DFT results

According to r2SCAN+U, NiP₄O₁₂ (C2/c) has a bulk modulus of 39 GPa.
At the r2SCAN level, CuInZrSe2S (Cmcm) shows a bulk modulus of 41 GPa.